Simulation summary

Holes in Ti2FePtSb2 (I-42d) was studied in HSE06 with spin–orbit coupling, where its thermopower at 900 K for a doping level of 1e+18 cm⁻³ equals 820 μV/K, its thermopower at 900 K for a doping level of 1e+19 cm⁻³ equals 627 μV/K, its thermopower at 900 K for a doping level of 1e+20 cm⁻³ equals 430 μV/K and its thermopower at 900 K for a doping level of 1e+21 cm⁻³ equals 238 μV/K.
Within r2SCAN+D4, LuAlO3 (Pnma) is found to have a formation energy per atom of -3.7 eV atom⁻¹.